| Formula | Symmetry | Theory | Electron mobility at 900 K (AMSET) [cm²/Vs] | n-type PF_max at 900 K calculated with AMSET [μW/(cm K²)] | S (AMSET, ne = 10¹⁹ cm⁻³, T = 900 K) [uV/K] | zT_max (n-type, 900 K, assumed κ_lat) | AMSET electron mobility along the second-best axis at 900 K [cm²/Vs] | Intrinsic electron–polar-phonon scattering rate at 900 K [per ps] |
|---|---|---|---|---|---|---|---|---|
| RbLaS4 | P4/nbm | AMSET without the carriers' screening of phonons (r2SCAN's bands fitted to HSE06's, with spin-orbit coupling) | 4 | 17.7 | -567 | 0.99 | 6 | 567.8 |